Simulation summary

At the r2SCAN+rVV10 level, KInCl₂ (space group Cmcm) (remark: or more) shows an electron mass in the heaviest direction of 50 mₑ and a hole mass in the heaviest direction of 50 mₑ.

According to r²SCAN, HfZrSeS5 (space group Pm) (remark: or more) has an electron mass in the heaviest direction of 50 mₑ.

According to r2SCAN+D4, W₂Mo₃Se₂S₈ (space group P3m1) (remark: or more) has an electron mass in the heaviest direction of 50 mₑ.